Computed values

When RbBi2Br7 (space group P-1) is calculated with r²SCAN shifted to the HSE06 gap + spin-orbit coupling, the refractive index in the long-wavelength limit is 2.20, the ion-clamped dielectric constant is 4.83, the n at 589 nm is 2.40, the long-wavelength Δn is 0.042, the birefringence value (Δn) at λ = 589 nm is 0.056 and the Abbe number is 6.1.